compound & space group & method & quadrupole coupling size (Th) [MHz] & highest NQR line (Th) [MHz] \\
\hline
ordered Na1.5Li0.5ThTe3 & C2/m, no. 12 & r2SCAN+rVV10 & 234 & 70.2 \\